DFT results

- C19H24N4O2 (P1): r²SCAN+rVV10 bulk elastic modulus 14 GPa
- a-Ca2Nb2O7/4H-SiC: r²SCAN with hybrid band edges (remark: a learned potential made the glass; this method failed a lab check: barrier for electrons) barrier height for electrons going from 4H-SiC to Ca2Nb2O7 -0.298 eV
- CrCoNi6 (Amm2): DFT-r2SCAN second-order elastic constant C11 263 GPa, second-order elastic constant C12 150 GPa, second-order elastic constant C13 166 GPa, second-order elastic constant C22 290 GPa, second-order elastic constant C23 160 GPa, second-order elastic constant C33 281 GPa
- monoclinic Ga2Pd8Sc (No. 12): DFT-r2SCAN Pd–Ga nearest-neighbor distance 2.47 Å, Sc–Pd nearest-neighbor distance 2.63 Å